We ran r²SCAN+rVV10 on BeTe(110) covered by PaAs(100), fit 2 (remark: this method failed a lab check: work of separation) and found that its ideal work of separation is 0.562 J/m2.